Compound & Space group & Functional & Result \\
\hline
Mn5Ga & Cmmm & PBEsol+DMFT at 600 K with a fixed double counting, paramagnetic & PM-state E$_{gap}$ (DMFT) 0.0 eV; max. local √⟨m_z²⟩ (DMFT) 3.59 μB; long-time local moment from DMFT 3.40 μB \\
CsSnSbBr6 & P312 & MACE-MPA-0 (machine-learned potential) & arithmetic mean of the Voigt and Reuss shear moduli 2.66 GPa; E$_{Hill}$ 7.23 GPa; elastic modulus C$_{11}$ 14.56 GPa; elastic modulus C$_{12}$ 9.43 GPa; elastic modulus C$_{13}$ 5.32 GPa; elastic modulus C$_{33}$ 10.06 GPa \\